Computed values

When a-WP (atomic ratio W:P = 76:24) is calculated with r²SCAN (remark: a learned potential made the glass), the specific electrical resistance at 300 K (Kubo-Greenwood) is 176 μΩ·cm. We ran r²SCAN on melt-quenched amorphous NiSiN (atomic ratio Ni:Si:N = 51:21:28) (remark: a learned potential made the glass; the alloy has partly unmixed) and found that its specific electrical resistance at 300 K (Kubo-Greenwood) is 287 μΩ·cm.